DFT results

Na2SrGeS4 (space group R3c); r2SCAN meta-GGA; electron effective mass in the ab plane: 1.2 m₀; electron effective mass along the c axis: 1.8 m₀
C26H39Cl2DyN2O4 (space group C2); r²SCAN+rVV10; electron effective mass along a direction 17° from [10−1]: 40 m₀
CuFeV2O7 (space group C2); r²SCAN+U; electron effective mass along a direction 24° from [101]: 4.9 m₀; electron effective mass along the b axis: 12 m₀; electron effective mass along a direction 5° from [10−1]: 15 m₀
chromic arsenate (space group Cmmm); r²SCAN+U; electron effective mass along the b axis: 0.63 m₀; electron effective mass along the c axis: 0.68 m₀; electron mass parallel to the a-axis: 0.75 m₀
Tl2SiSeS2 (space group P-1); r²SCAN+rVV10; electron effective mass along a direction 18° from [01−1]: 0.26 m₀; electron effective mass along a direction 8° from [1−1−1]: 0.56 m₀; effective mass mn* for electrons 2° away from the a axis: 1.4 m₀
In2HfI2Br4 (space group C2/m); r²SCAN+rVV10; effective electron mass at 11° to the a* axis: 1.0 m₀; electron effective mass along the b axis: 2.1 m₀; me* (11° from [001]): 2.6 m₀
SrSnN2 (space group I-42d); r2SCAN meta-GGA; electron effective mass in the ab plane: 0.30 m₀; electron effective mass along the c axis: 0.22 m₀
Sn3(P2O7)2 (space group P21/c); r2SCAN meta-GGA; effective mass mn* for electrons 5° away from the a axis: 1.5 m₀; electron effective mass along the b axis: 5.3 m₀; effective mass of electrons at an angle of 5° to the normal of the ab plane: 7.6 m₀
Fr4CoO4 (space group C2/m); r²SCAN+U+rVV10; electron effective mass along the b axis: 31 m₀; me* (3° from [001]): 34 m₀
Rb2BaSnO4 (space group I-4); r2SCAN meta-GGA; electron effective mass in the ab plane: 0.46 m₀; electron effective mass along the c axis: 0.45 m₀
Zr2N2S (space group P-3m1); r2SCAN meta-GGA; electron effective mass in the ab plane: 0.35 m₀; electron effective mass along the c axis: 0.84 m₀
Ba3MoO6 (space group C2/m); r2SCAN meta-GGA; electron effective mass along the b axis: 0.67 m₀; me* (20° from [001]): 0.89 m₀; effective electron mass at 20° to the a* axis: 1.9 m₀